Computed values

Within r²SCAN+U, NiBiSr2O6 (space group No. 87) is found to have a magnetization of 0.090 T. GaPtFe2 (space group No. 216) was studied in r²SCAN, where its magnetization equals 1.22 T and its spin polarisation at the Fermi level equals -30 %. Within r²SCAN+U+rVV10, SnCrBeF6 (space group No. 1) is found to have a magnetization of 0.38 T. Pu2ClF4 (space group No. 166) was studied in r²SCAN+U, where its magnetization equals 1.11 T and its spin polarisation at the Fermi level equals 100 %. La4CuSi3 (space group Pmm2) was studied in r²SCAN, where its magnetization equals 0.001 T and its spin polarisation at the Fermi level equals 33 %. Within r²SCAN+rVV10, VPtSe4 (space group No. 8) is found to have a magnetization of 0.090 T. Within r²SCAN+rVV10, Np2URb3Se6 (space group No. 12) is found to have a magnetization of 0.33 T. Fe4RhIr (space group C2/m) was studied in r²SCAN, where its magnetization equals 2.11 T and its spin polarisation at the Fermi level equals -49 %. Pu2Br4F (space group No. 166) was studied in r²SCAN+rVV10, where its magnetization equals 0.65 T and its spin polarisation at the Fermi level equals 100 %. Within r²SCAN, V14FeRu (space group P4/mmm) is found to have a magnetization of 0.028 T and a spin polarisation at the Fermi level of -7 %. Ni7Ca2 (space group No. 166) was studied in r²SCAN, where its magnetization equals 0.28 T and its spin polarisation at the Fermi level equals -56 %. Within r²SCAN+U, Ba4LaTi5O15 (space group C2/m) is found to have a magnetization of 0.037 T and a spin polarisation at the Fermi level of 81 %. Within r²SCAN+rVV10, Ba8AsN4 (space group No. 12) is found to have a magnetization of 0.022 T and a spin polarisation at the Fermi level of 43 %. AmCuCs2Br6 (space group No. 225) was studied in r²SCAN+rVV10, where its magnetization equals 0.21 T and its spin polarisation at the Fermi level equals 100 %. Within r²SCAN+rVV10, MnCl6F2 (space group No. 12) is found to have a magnetization of 0.23 T and a spin polarisation at the Fermi level of 54 %. Within r²SCAN+rVV10, Cs4MnSe4 (space group Ccce) is found to have a magnetization of 0.098 T and a spin polarisation at the Fermi level of 100 %. Within r²SCAN, PuHS (space group No. 187) is found to have a magnetization of 1.20 T and a spin polarisation at the Fermi level of 100 %. Cs2RbRuF6 (space group Fm-3m) was studied in r²SCAN, where its magnetization equals 0.058 T. Within r²SCAN+U+rVV10, CrHg3Se2F6 (space group No. 164) is found to have a magnetization of 0.11 T. Within r²SCAN+rVV10, EuRbFr2Cl6 (space group No. 166) is found to have a magnetization of 0.18 T. Cr7Ti6 (space group No. 166) was studied in r²SCAN, where its magnetization equals 0.020 T and its spin polarisation at the Fermi level equals -2 %. Within r²SCAN+rVV10, NpIn2RbI6 (space group No. 146) is found to have a magnetization of 0.099 T. Mn5As (space group No. 65) was studied in r²SCAN, where its magnetization equals 0.40 T and its spin polarisation at the Fermi level equals -11 %. CeAg2CsF8 (space group No. 97) was studied in r²SCAN, where its magnetization equals 0.056 T and its spin polarisation at the Fermi level equals -100 %.